Crystal; Space group; Method; Result
Pd2AuBi; Fm-3m; r2SCAN; "cell volume (16 atoms) 291.5 Å³; volume per atom 18.22 Å³"
BaSrAg2S2Se; Cm; PBEsol; "cell volume 360.8 Å³; number of atoms in the cell 14"